DFT results

amorphous ZrO₂ covered by largely disordered La₃Ir, with 7 O/nm² at the interface by r²SCAN (remark: a learned potential made the glass) → work function of the parted electrode 2.800 eV
amorphous HfO₂ covered by Pt₃Mg by r²SCAN (remark: a learned potential made the glass) → work function of the parted electrode 3.86 eV, unrelaxed work of separation 2.34 J/m²
amorphous Al₂O₃ covered by crystalline MoNbN₂, with 7 O/nm² at the interface by r²SCAN (remark: a learned potential made the glass) → work function of the parted electrode 6.327 eV
amorphous HfO₂ covered by MoPt by r²SCAN (remark: a learned potential made the glass) → work function of the parted electrode 4.318 eV, unrelaxed work of separation 2.445 J/m²